B$_{2}$CN$_{2}$ (space group Cm, monoclinic)
functional: r2SCAN+rVV10
total spin moment: 0.00 μB/formula unit

FeGaO$_{3}$ (space group C2/m, monoclinic)
functional: r2SCAN+U
total magnetic moment: 0.00 μB per formula unit

CsCl-type LiMg
functional: DFT-r2SCAN
total magnetic moment per formula unit: 0.00 μB

SbO(SO$_{4}$)F (space group P2$_{1}$/c, monoclinic)
functional: r2SCAN+rVV10
magnetic moment: 0.00 μB per formula unit

Hf$_{6}$BiN$_{2}$ (space group C222$_{1}$, orthorhombic)
functional: DFT-r2SCAN
magnetic moment: 0.00 μB/formula unit

RbPtGe$_{2}$Sb (space group I4mm, tetragonal)
functional: r2SCAN+rVV10
net magnetic moment: 0.00 μB/formula unit

MnO(OH) (space group Fdd2, orthorhombic)
functional: r2SCAN+U
total magnetic moment per formula unit: 0.00 Bohr magnetons

Rb4AgAu3 (space group Im-3m)
functional: r2SCAN+rVV10
magnetic moment: 0.00 μB per formula unit

MgAl$_{2}$S$_{4}$ (space group I$\bar{4}$, tetragonal)
functional: r2SCAN+rVV10
net moment per formula unit: 0.00 μB

V$_{2}$CoNiSi$_{2}$ (space group R3m, rhombohedral)
functional: SCAN
remark: another spin order may be lower
net moment: 1.01 μB/formula unit

Li$_{2}$MgTiO$_{4}$ (space group Pc, monoclinic)
functional: DFT-r2SCAN
magnetic moment: 0.00 μB per formula unit

Sn$_{2}$Sb$_{4}$Te$_{2}$Se$_{3}$ (space group R$\bar{3}$m, rhombohedral)
functional: DFT-PBE
net magnetic moment: 0.00 μB/formula unit

Y2Rh (space group I4/mmm)
functional: DFT-r2SCAN
remark: the magnetic order is undecided
net moment per formula unit: 0.20 μB

La3FeBr3 (space group P21/m)
functional: r2SCAN+rVV10
total magnetic moment: 0.00 μB per formula unit

β-CdUO$_{4}$
functional: DFT-r2SCAN
net magnetic moment: 0.00 μB/formula unit

RhPd4GaPb2 (space group I4/mcm)
functional: DFT-r2SCAN
magnetic moment per formula unit: 0.00 μB

Na$_{3}$OCl (space group R$\bar{3}$, rhombohedral)
functional: DFT-r2SCAN
total magnetic moment: 0.00 μB/formula unit

Li$_{2}$Ir (space group P6/mmm, hexagonal)
functional: DFT-PBE
total magnetic moment: 0.00 μB per formula unit

Ni2In-type MnCoGe
functional: AM05
magnetic moment per formula unit: 3.27 μB

AcPd2Bi2 (space group P21/m)
functional: r2SCAN+rVV10
net moment per formula unit: 0.00 μB

LuPtI (space group R$\bar{3}$m, rhombohedral)
functional: r2SCAN+D4
net magnetic moment: 0.00 μB per formula unit

gamma-MnP$_{4}$
functional: DFT-r2SCAN
total magnetization: 0.00 μB per formula unit

CuMgO2 (space group P3m1, no. 156)
functional: DFT-PBE
remark: another spin order may be lower
magnetic moment: 0.67 μB per formula unit

Tl$_{4}$ZrS$_{4}$ (space group P2$_{1}$/c, monoclinic)
functional: r2SCAN+rVV10
total magnetic moment: 0.00 μB/formula unit